DFT results

1. BaPdSe4Y2 [Cmcm]: r²SCAN+rVV10 ΔE_hull 50 meV/atom, E_coh per atom 5.25 eV per atom, density ρ 5.96 g/cm3
2. Rb3S8Sm3U [R-3m]: r²SCAN+rVV10 (remark: 4f levels left out) ΔE_hull 9 meV/atom, density ρ 4.45 g/cm3, total moment (4f moments not included) 0.00 μB per formula unit
3. F8Na2PbPu [Pmmm]: r2SCAN ΔE_hull 30 meV/atom, E_coh per atom 4.55 eV per atom, density ρ 6.10 g/cm3, formation energy with SOC -3.247 eV per atom
4. Cu2S5Sr2U [C2/m]: r2SCAN ΔE_hull 0.0 meV/atom, E_coh per atom 4.83 eV per atom, density ρ 5.34 g/cm3, formation energy with SOC -1.663 eV per atom